Simulation summary

Compound, Symmetry, Functional, net μ_spin (SOC) [μB per formula unit]
ScHf2Ni9, P4/mmm, DFT (r2SCAN), 0.26
Pd12Au3Bi, P4/mmm, DFT (r2SCAN), 1.21
Th2S3, Pnma, DFT (r2SCAN), 0.30
GaNb4Te8, R3m, r2SCAN+rVV10, 0.99
Y8PtZn2, C2/m, DFT (r2SCAN), 0.83
WCo2Pt, I-4m2, DFT (r2SCAN), 2.54
Tl2PbNp3O12, C2/m, r2SCAN+U, 0.94
LaIrZnAl, R3m, DFT (r2SCAN), 0.19
Ti3Ir2Au, P4/mmm, DFT (r2SCAN), 1.59
Ba3Au, Cmcm, r2SCAN+rVV10, 0.46